According to r²SCAN, Ir₃CeSi₂ [Imma, No. 74] has a size of the spin polarisation at Fermi level of 66 %.
According to r²SCAN, GaZnMn₂ [P4/mmm, No. 123] has a size of the spin polarisation at Fermi level of 18 %.